{"formula": "F4 Li1 O2 Re1", "sg": "P-421m", "xc": "r²SCAN+rVV10", "enthalpy of formation [eV per atom]": -2.45}
{"formula": "Cr1 S8 Ti1 Zr2", "sg": "P-3m1", "xc": "PET-OMat-S (machine-learned potential)", "remark": "doubtful: it includes the strain energy of another functional's geometry", "enthalpy of formation [eV per atom]": -1.19}
{"formula": "Ag1 Te3 Tl1 Zr1", "sg": "P21/m", "xc": "r²SCAN+rVV10", "enthalpy of formation [eV per atom]": -0.67}
{"formula": "dicopper tin trisulfide", "sg": "Imm2", "experiment": "Cu2SnS3 (phase not stated): formation enthalpy = -263.79 kJ/mol, or -0.45567 eV/atom (298 K, from measured reaction enthalpy plus reference data)", "xc": "r²SCAN", "enthalpy of formation [eV per atom]": -0.42}
{"formula": "Pd2 Pt1 S5 Te1", "sg": "Cm", "xc": "SCAN+rVV10", "enthalpy of formation [eV per atom]": -0.43}
{"formula": "Cu2Ti0.25La0.75In", "sg": "Fm-3m", "case": "configurationally random alloy", "xc": "r²SCAN", "enthalpy of formation [eV per atom]": -0.26}
{"formula": "Zn4InP5", "sg": "P2/m", "xc": "r²SCAN+rVV10", "enthalpy of formation [eV per atom]": -0.26}
{"formula": "Ca1 La1 Te2", "sg": "R-3m", "xc": "r²SCAN+rVV10", "enthalpy of formation [eV per atom]": -1.84}
{"formula": "C2 F4 Lu3 Sc1", "sg": "Cm", "xc": "WC", "remark": "doubtful: it includes the strain energy of another functional's geometry", "enthalpy of formation [eV per atom]": -2.48}
{"formula": "Nb1 Ru2 Ta3", "sg": "Cmmm", "xc": "r²SCAN", "enthalpy of formation [eV per atom]": -0.36}
{"formula": "Hf6 S5 Se1", "sg": "P-62m", "xc": "PBEsol", "enthalpy of formation [eV per atom]": -1.49}
{"formula": "dinickel boride", "sg": "I4/mcm", "experiment": "formation enthalpy = -63.8 kJ/mol (tetragonal, 298 K)", "xc": "r²SCAN+rVV10", "enthalpy of formation [eV per atom]": -0.30}
{"formula": "C16H17ClO", "sg": "P-1", "xc": "r²SCAN+rVV10", "enthalpy of formation [eV per atom]": -0.12}
{"formula": "Ag2 Co3", "sg": "P3m1", "xc": "PBEsol", "enthalpy of formation [eV per atom]": 0.28}
{"formula": "Co6 Fe1 Ga3", "sg": "P21/m", "xc": "HSE06", "remark": "doubtful: it includes the strain energy of another functional's geometry", "enthalpy of formation [eV per atom]": -0.22}
{"formula": "Sn2 Zn1", "sg": "C2/m", "xc": "r²SCAN+D3(BJ)-ATM", "enthalpy of formation [eV per atom]": 0.24}
{"formula": "C14H28CoN2O16P4", "sg": "P-1", "xc": "r²SCAN+rVV10", "enthalpy of formation [eV per atom]": -0.86}
{"formula": "avicennite (thallium(III) oxide)", "experiment": "formation enthalpy = -390.6 kJ/mol (298 K)", "xc": "PBE", "enthalpy of formation [eV per atom]": -0.64}
{"formula": "Ni1 Se5 Zr1", "sg": "Cmcm", "xc": "r²SCAN+rVV10", "enthalpy of formation [eV per atom]": -0.71}
{"formula": "CaLaNb2O6", "sg": "R32", "xc": "r²SCAN", "enthalpy of formation [eV per atom]": -3.03}
{"formula": "Pd3ZnIn2", "sg": "P4/mmm", "xc": "HSE06", "remark": "doubtful: it includes the strain energy of another functional's geometry", "enthalpy of formation [eV per atom]": -0.70}
{"formula": "Ag1 Cu1 Sn8", "sg": "C222", "xc": "MACE-MPA-0 (machine-learned potential)", "enthalpy of formation [eV per atom]": 0.03}
{"formula": "N6 Ta3 Ti1 Zr2", "sg": "R32", "xc": "BLYP", "enthalpy of formation [eV per atom]": -1.52}
{"formula": "Br2 Cl2 Na1 Tl1", "sg": "Cm", "xc": "PET-OMat-S+D3(BJ) (machine-learned potential)", "enthalpy of formation [eV per atom]": -1.23}